Simulation summary

KSmTe₂ (space group R-3m) was studied in r2SCAN and r2SCAN+rVV10, where its highest polar longitudinal frequency equals 170 cm-1. RuGe₄P₄ (space group P1) was studied in r2SCAN, where its highest polar longitudinal frequency equals 420 cm-1. Within r2SCAN, MgGe2O5 (space group P-1) is found to have a highest polar longitudinal frequency of 873 cm-1. RbFeSe₂ (space group C2/c) was studied in r2SCAN+rVV10 and HSE06, where its highest polar longitudinal frequency equals 301 cm-1.